First-principles data

Q: What does r2SCAN give for the orthorhombic ZnCoPdO4(101) surface (Imma) (half a layer of Co termination above Zn)?
A: The E_vac − EF is 4.02 eV.

Q: What does optB86b-vdW give for the orthorhombic Ru4Ni(010) surface (Immm) (7.4 Å slab)?
A: The E_vac − EF is 5.20 eV.

Task: estimate the PBEsol result for the FeB-type LaSi(001) surface (12.0 Å slab).
Answer: E_vac − EF 3.20 eV

Q: What does r2SCAN give for the (11-21) surface of Ta2N (P-31m)?
A: The E_vac − EF is 4.18 eV.

Q: What does r2SCAN give for the trigonal Ge4Se3(0001) surface (P-31m)?
A: The E_vac − EF is 5.46 eV.

Task: estimate the r2SCAN result for the orthorhombic Ba7Ge6(010) surface (Pnma) (Ba termination above Ba and Ge).
Answer: E_vac − EF 2.44 eV

Task: estimate the r2SCAN result for the CrB-type YGe(001) surface (YGe termination above YGe).
Answer: E_vac − EF 3.17 eV

Q: What does r2SCAN give for the cubic MnFe3(331) surface (Fm-3m)?
A: The E_vac − EF is 4.02 eV.

Q: What does r2SCAN give for the cubic La6Mg23Sb(110) surface (Fm-3m) (half a layer of Mg termination above La2Mg11Sb)?
A: The E_vac − EF is 3.63 eV.

Task: estimate the SG4 result for the rhombohedral BaSr2Mg2In2(11-20) surface (R-3m) (13.0 Å slab).
Answer: E_vac − EF 3.03 eV

Task: estimate the r2SCAN result for the cubic VMo3(311) surface (Fm-3m).
Answer: E_vac − EF 3.84 eV

Q: What does PBEsol give for the cubic Ti3Ru(110) surface (Fm-3m) (4.4 Å slab)?
A: The E_vac − EF is 4.17 eV.

Q: What does r²SCAN+rVV10 give for the orthorhombic BaPt3Zn2(110) surface (Cmmm)?
A: The E_vac − EF is 2.65 eV.

Q: What does HSE06 give for the hexagonal Ag3Al(11-20) surface (P-6m2) (7.2 Å slab) (remark: doubtful)?
A: The E_vac − EF is 4.25 eV.

Task: estimate the r2SCAN result for the rhombohedral Zr3ON(0001) surface (R-3) (O termination above 3 Zr).
Answer: E_vac − EF 4.15 eV

Task: estimate the r2SCAN result for the orthorhombic PtZn4(151) surface (Cmcm).
Answer: E_vac − EF 4.71 eV

Task: estimate the r2SCAN result for the orthorhombic SrRhPt(101) surface (Imma) (Rh termination above Sr).
Answer: E_vac − EF 2.77 eV

Task: estimate the r2SCAN result for the (001) surface of Hf3Os2Sn2 (I4/mmm).
Answer: E_vac − EF 4.99 eV

Task: estimate the PBEsol result for the tetragonal ZrPt5Zn4(110) surface (P4/mmm) (4.1 Å slab).
Answer: E_vac − EF 4.55 eV

Q: What does r2SCAN give for the (0001) surface of Ba3Rh2RuO9 (R3m) (ending in half a plane of Rh over Ba)?
A: The E_vac − EF is 4.44 eV.

Task: estimate the r2SCAN result for the (101) surface of Mn5SiB2 (I4/mcm) (ending in B over Mn).
Answer: E_vac − EF 4.52 eV

Q: What does rMS-RPBEl give for a (110) thin film of Mg2Rh (thickness ≈ 11 Å)?
A: The E_vac − EF is 3.96 eV.

Q: What does r2SCAN give for the monoclinic Sc4ZrO(301) surface (C2/c) (Sc4ZrO termination above Sc4ZrO)?
A: The E_vac − EF is 3.14 eV.

Task: estimate the r2SCAN result for the hexagonal TaNbInC(10-11) surface (P-6m2) (C termination above In and Nb).
Answer: E_vac − EF 4.38 eV